[r2SCAN] TaPd₂ in Immm, #71: average energy of a set of vacancies = 2.08 eV
[r2SCAN] Ca₂FeCr₂TiO₈ in Pmn2₁, #31 (remark: the magnetic order is undecided): largest atomic magnetic moment = 3.60 μB, magnetisation μ_0M = 0.16 T, magnitude of the spin polarisation P at the Fermi energy = 100 %, energy gain of the FM state over the most stable alternative spin configuration = -45 meV per magnetic atom
[r2SCAN+rVV10] Hf₂BCl₂ in R3̄m, #166: bare intraband plasma frequency ħω_p = 4.01 eV, smallest principal value of unscreened ħω_p = 0.42 eV, lowest plasmon excitation energy = 11.71 eV, interband transition threshold = 1.26 eV, solar absorptivity of the opaque material = 61 %
[r2SCAN+U] KCuPuBr5 in C2/c: formation energy relative to the convex hull = 46 meV atom⁻¹, calculated density = 4.49 g/cc
[r2SCAN] BaGa2O4 in P6322: atomic volume = 16 Å3/atom
[r2SCAN+rVV10] ScPSe4 in P-1: ∂E_g/∂p = -111 meV/GPa, calculated band gap volume deformation potential = 2.21 eV, calculated rate of change of the minimum vertical gap with the natural logarithm of volume = 2.22 eV, bulk modulus = 19.9 GPa
[r2SCAN] MnMoN₂ in Pbcm, #57, neutral vacancy on the nitrogen sublattice: change in total cell magnetization due to one vacancy = 1 μB
[r2SCAN+D4] Sb₃AsN₄O₄ in P1, #1: one-third of the trace of the high-frequency dielectric tensor = 3.895, static refractive index n(0) averaged over directions = 1.974